Calculated properties

Zr2IrZn in P2_1/m | r2SCAN meta-GGA | average QTAIM atomic volume of Zr 14.7 Å3 | average QTAIM atomic volume of Ir 26.9 Å3 | average QTAIM atomic volume of Zn 18.6 Å3
In7Sn3 in C2/m | r2SCAN meta-GGA | average QTAIM atomic volume of In 27.2 Å3 | average QTAIM atomic volume of Sn 29.9 Å3
Y2Cu16Zn in R3m | r2SCAN meta-GGA | average QTAIM atomic volume of Y 15.0 Å3 | average QTAIM atomic volume of Cu 13.4 Å3 | average QTAIM atomic volume of Zn 13.1 Å3
Mn in Cmcm | r2SCAN meta-GGA | average QTAIM atomic volume of Mn 15.0 Å3
La11Ir4In9 in Cmmm | r2SCAN meta-GGA | average QTAIM atomic volume of La 24.3 Å3 | average QTAIM atomic volume of Ir 27.9 Å3 | average QTAIM atomic volume of In 32.3 Å3
RbCeAgS3 in Cmcm | r2SCAN+rVV10 | average QTAIM atomic volume of Rb 27.2 Å3 | average QTAIM atomic volume of Ag 19.6 Å3 | average QTAIM atomic volume of Ce 18.4 Å3 | average QTAIM atomic volume of S 30.1 Å3
La3Mg4Pt4 in Immm | r2SCAN meta-GGA | average QTAIM atomic volume of La 22.4 Å3 | average QTAIM atomic volume of Mg 7.1 Å3 | average QTAIM atomic volume of Pt 38.0 Å3
NiRh4Cu in P4/mmm | r2SCAN meta-GGA | average QTAIM atomic volume of Ni 10.7 Å3 | average QTAIM atomic volume of Rh 14.1 Å3 | average QTAIM atomic volume of Cu 10.8 Å3
Ca3Y3AgS8 in R-3m | r2SCAN meta-GGA | average QTAIM atomic volume of Ag 18.9 Å3 | average QTAIM atomic volume of Ca 13.4 Å3 | average QTAIM atomic volume of Y 14.4 Å3 | average QTAIM atomic volume of S 30.9 Å3
C13H8BrClFNO in P-1 | r2SCAN+rVV10 | average QTAIM atomic volume of C 9.7 Å3 | average QTAIM atomic volume of H 5.9 Å3 | average QTAIM atomic volume of O 16.5 Å3 | average QTAIM atomic volume of N 14.2 Å3 | average QTAIM atomic volume of Br 36.8 Å3 | average QTAIM atomic volume of Cl 30.6 Å3
Rb2MnS3 in Cmce | r2SCAN+rVV10 | average QTAIM atomic volume of Rb 28.4 Å3 | average QTAIM atomic volume of Mn 11.3 Å3 | average QTAIM atomic volume of S 35.9 Å3
double perovskite Sr2CrSbO6 in I4/m | r2SCAN+U | average QTAIM atomic volume of Sr 15.5 Å3 | average QTAIM atomic volume of Cr 7.6 Å3 | average QTAIM atomic volume of Sb 8.4 Å3 | average QTAIM atomic volume of O 12.6 Å3
Hg3ReF6 in C2/m | r2SCAN+rVV10 | average QTAIM atomic volume of Hg 22.6 Å3 | average QTAIM atomic volume of Re 10.1 Å3 | average QTAIM atomic volume of F 14.2 Å3
Mg2Ag3Al in Cmcm | r2SCAN meta-GGA | average QTAIM atomic volume of Mg 6.4 Å3 | average QTAIM atomic volume of Ag 24.1 Å3 | average QTAIM atomic volume of Al 20.7 Å3
RhSbO4 in Imma | r2SCAN meta-GGA | average QTAIM atomic volume of Rh 12.4 Å3 | average QTAIM atomic volume of Sb 10.0 Å3 | average QTAIM atomic volume of O 14.7 Å3
LiCa3RuO6 in R-3c | r2SCAN meta-GGA | average QTAIM atomic volume of Li 3.2 Å3 | average QTAIM atomic volume of Ca 11.5 Å3 | average QTAIM atomic volume of Ru 9.4 Å3 | average QTAIM atomic volume of O 14.0 Å3